Crystal; Space group; System; Functional; Remark; Result; experimental value
monoclinic FeI₂; C2/m; -; r2SCAN+U+rVV10; -; "energy above the convex hull 0.0 meV atom⁻¹; crystallographic density D_x 5.30 g/cm³; formation enthalpy with spin-orbit coupling -0.414 eV atom⁻¹"; FeI2 (P-3m1): density 5.32 g/cm³, formation enthalpy -0.35 eV/atom (298 K)
chalcopyrite BeSiAs₂; -; at a temperature of 300 K; r2SCAN; -; "phonon thermal conductivity along the a axis 120 W m-1 K-1; lattice thermal conductivity along the b axis 120 W m-1 K-1; lattice thermal conductivity κ_l in the c direction 120 W m-1 K-1"; -
monoclinic Zn₄Mg₇Ca₃; C2/m; -; r2SCAN; -; "elastic stiffness C44 34.4 GPa; elastic stiffness C55 11.3 GPa; elastic stiffness C66 29.6 GPa; elastic stiffness C15 -11.2 GPa; elastic stiffness C25 3.8 GPa; elastic stiffness C35 4.0 GPa"; -
Cu on InAs(110); -; -; r2SCAN with HSE06 band edges; "this method failed a lab check: a barrier's change between two contacts on one III–V crystal; this method failed a lab check: a barrier's change between two nitrides or other such compounds on Si or Ge"; "Schottky barrier height for electrons -0.485 eV; Schottky barrier height for holes 0.735 eV"; Cu on InAs: Schottky barrier for holes 0.38 eV ((110) face, 80 K, p-type, atomically clean or etched surface)
cubic perovskite TiBaO₃; -; -; optB88-vdW; -; lattice parameter a 4.006 Å; a = 4 Å (cubic perovskite, approximate)
monoclinic OsPaFeO₆; C2/c; -; HSE06; -; calculated energy gap 1.08 eV; -
triclinic InSr₂NaI₂Br₄; P1; at 1 GPa; r2SCAN; -; "lowest optical phonon frequency at Γ (imaginary shown as negative) 28.04 cm-1; orientationally averaged electronic relative permittivity ε_r,∞ 3.381; direction-averaged n(0) 1.839"; -
hexagonal Pb₂NiZr₆; P6̄2m; -; r2SCAN; -; "average QTAIM atomic volume of Zr 18.9 Å³; average QTAIM atomic volume of Ni 22.4 Å³; average QTAIM atomic volume of Pb 31.4 Å³"; -
C13H14Cl2N2Zn; P21/m; (10-1) surface, ending in 2 H over 2 H (out of C3H4Cl), Cl, 2 C, C3H2Cl (out of C3H4Cl), ZnC2H2, C2H, H, 2 C and C2N2H4; r2SCAN+rVV10; -; Δz of surface H (positive away from the slab center) 0.12 Å; -
aragonite-type SrCO₃; -; V_O center, defect on 8d at 0.09, 0.03, 0.82, under the growth conditions where it forms most easily; r2SCAN with HSE06 band edges; -; defect formation energy E^f for a mid-gap Fermi level 1.67 eV; -
La2Ag2O2TeSe; P4mm; -; r2SCAN; -; "high-frequency dielectric constant 7.10; ε_0 − ε_∞ 13.6; refractive index (RI) 2.67; double refraction 0.068; normal-incidence reflectivity from ε_∞ 0.206; α_e 27.2 Å³ per formula unit"; -
NbMn3; R-3m; -; r2SCAN; -; crystallographic density D_x 7.38 g/cm³; -
InNiPdY; -; (110)-oriented slab, with a thickness of about 9 Å; HSE06; -; D(E) averaged from about 0.2 eV below to about 0.2 eV above E_F 0.455 states/eV per atom; -
La2NiCu3Ga4; P-4m2; -; r2SCAN; -; "elastic stiffness C11 156 GPa; elastic stiffness C13 82.1 GPa; elastic stiffness C33 111 GPa; elastic stiffness C66 23.5 GPa"; -
monoclinic Pb₂Cs₂Se₃; C2/c; -; r2SCAN+rVV10; -; "per-atom electron population of the occupied Cs(5p) states 6.0; occupied Cs 5p band centre relative to the VBM -8.67 eV; per-atom electron population of the occupied Pb(6s) states 1.9; occupied Pb 6s band centre relative to the VBM -7.51 eV; per-atom electron population of the occupied Pb(6p) states 1.8; per-atom electron population of the occupied Se(4p) states 4.8"; -
LiInGe2O6; C2/c; -; r2SCAN; -; "main component V_zz of the EFG tensor at Li -0.23 ×10²¹ V/m²; asymmetry parameter of the electric field gradient at Li 0.37; modulus of the lithium nuclear quadrupole coupling e²Qq/h 0.225 MHz; highest NQR transition frequency for Li 0.115 MHz; main component V_zz of the EFG tensor at In -4.31 ×10²¹ V/m²; asymmetry parameter of the electric field gradient at In 0.65"; -